DFT results

crystal	symmetry	functional	result
Co2 Ir1 Ta1	P4/mmm, tetragonal	r2SCAN meta-GGA	conventional cell volume 52.04 Å³; number of formula units Z 1
Ag2 Ba1 Ge6 Sr1	Amm2, orthorhombic	r2SCAN+SOC	unit-cell volume 449.6 Å³; number of formula units Z 2; volume per atom 22.48 Å³